First-principles data

Calculations on RhIr3Si2 [Pmc21] with DFT-r2SCAN yield a DOS at the Fermi level (SOC included) of 0.52 per eV per atom and a cohesive energy per atom with spin-orbit coupling (SOC) of 6.16 eV atom⁻¹.
With DFT-r2SCAN, we obtain for PdPtBi [C2/m] a DOS at the Fermi level (SOC included) of 0.49 per eV per atom.
With DFT-r2SCAN, we obtain for LaPtCuSn2 [I-4m2] a DOS at the Fermi level (SOC included) of 0.39 per eV per atom.
With DFT-r2SCAN, we obtain for Mg8Ag2Sn [Imm2] a DOS at the Fermi level (SOC included) of 0.31 per eV per atom.